Computed values

the study of a defect in DD-RSH-CAM (with r2SCAN+rVV10's lattice and size correction) gives Cl vacancy in beta-MgCl2 [P-3m1] a defect's acceptor level by DD-RSH-CAM, above the valence-band top of 6.57 eV, a defect's deepest level by DD-RSH-CAM, from the nearer band edge of 2.97 eV and an anion vacancy's donor level below the conduction-band bottom, by DD-RSH-CAM of 2.97 eV.